Crystal  Space group  Case  Method  Remark  Result  experimental value
Cl₄Fr₂Ni  I4/mmm  -  r2SCAN+U+rVV10  -  mean spins with what they induce (Ni) 2 μB  -
CoGdH₃  Cmcm  -  r2SCAN meta-GGA  -  hole mass (along a) 2.1 m_e; hole mass (along c) 2.8 m_e; hole mass (along b) 11 m_e  -
F₁₅LaZr₃  R3m  -  r2SCAN shifted to the HSE06 gap  -  refractive index at 589 nm (across c) 1.54; refractive index at 589 nm (along c) 1.55  -
CsGaTe₂  Ama2  -  optB88-vdW  -  hole mass (harmonic mean over directions) 0.957 m_e  -
Ge₃Nb₄  I4̄3d  -  r2SCAN meta-GGA  -  density 8.16 g/cm³; energy above competing phases 99 meV/atom; cohesive energy 5.75 eV/atom; states at Fermi level 0.83 per eV per atom  -
Zn2Si  Fm-3m  +2% biaxial strain in the (001) plane  DFT (PBEsol)  without LO-TO splitting  highest zone-center phonon frequency 248 cm⁻¹  -
NiAs-type MgTe  P63/mmc  no spin  r2SCAN+rVV10  -  formation energy -1.01 eV per atom  MgTe (wurtzite, P63mc): formation enthalpy -209.3 kJ/mol (298 K)
θ-tantalum nitride (112̄0)  -  -  r2SCAN meta-GGA  -  surface energy 3.48 J/m²  -
Fe₂RbSe₃  Cmcm  -  HSE06 hybrid DFT  -  computed least direct gap 2.17 eV  -
BaLa₂Se₅Zn  I4/mcm  -  r2SCAN+rVV10  -  density 5.99 g/cm³; energy above competing phases 1 meV/atom; cohesive energy 4.91 eV/atom  -
C20H10F8N2  P21  -  r2SCAN+rVV10  -  nearest neighbours (H–N) 1.01 Å; nearest neighbours (C–H) 1.08 Å; nearest neighbours (C–F) 1.33 Å; nearest neighbours (C–C) 1.37 Å  -
1L-gallium selenide/1L-WSi₂N₄  -  -  r2SCAN+rVV10  -  binding energy 16.1 meV/Å²; spacing 3.43 Å; interface dipole 0.111 eV  -